DFT results

BiGe2NbO6 in No. 146, using the Sn2BiNbO6 cell parameters; B1WC; computed band gap Eg: 3.03 eV
AgIr2Y3 in No. 123; r²SCAN; average volume per atom: 21.2 A^3/atom
Co2MgSc3 in No. 123; r²SCAN; net magnetic moment μ: 0.18 μB/atom
Cr3S2Se2 in No. 12; r²SCAN; average volume per atom: 18.9 A^3/atom
BaMg2Ge2 in I4/mmm, dilute P solute; r²SCAN (remark: it replaces Ge; with a chemical potential of -0.59 eV for the replaced atom); heat of solution with respect to the pure elemental solute: -1.39 eV
(001) FeNdSi surface in No. 129, terminated by Nd over Si; r²SCAN; work function: 2.29 eV
C4H10CuIN2 in C2/m, holes; r2SCAN + SOC; S at carrier concentration 1e+18 cm⁻³ and T = 300 K: 679 μV/K; S at carrier concentration 1e+19 cm⁻³ and T = 300 K: 481 μV/K; S at carrier concentration 1e+20 cm⁻³ and T = 300 K: 283 μV/K; S at carrier concentration 1e+21 cm⁻³ and T = 300 K: 88 μV/K
(041) B4NiSc surface in No. 55, spin-paired calculation; r²SCAN; work function: 4.45 eV
Ba2N2Te in C2/m; PBEsol; lowest optical-branch frequency at the BZ center (negative for an imaginary mode): 71.84 cm^-1
ordered Ca2Sn0.5Si0.5O4 in No. 65; HSE06; formation energy: -2.72 eV per atom
(101) La2N6SrTa2 surface in No. 139, terminated by TaN over N, from the bulk band edges; r²SCAN; E_vac − E_VBM: 3.52 eV
K2CuVSe4 in Fddd; r2SCAN+rVV10; VB1–VB2 splitting: 0.00 eV